Calculated properties

Formula  Space group  Method  Result
K2O6TaV  P4mm, tetragonal  HSE06  theoretical smallest direct gap 2.05 eV; theoretical SOC-corrected band gap 2.03 eV; theoretical Eg^dir (with SOC) 2.05 eV
titanic sulfate  C2/m, monoclinic  HSE06  theoretical smallest direct gap 3.96 eV; theoretical SOC-corrected band gap 3.92 eV
Mg2MoSe3  P-1, triclinic  r2SCAN+rVV10  theoretical smallest direct gap 1.73 eV
CuF6GaRb  C2, monoclinic  r2SCAN+U  theoretical smallest direct gap 2.93 eV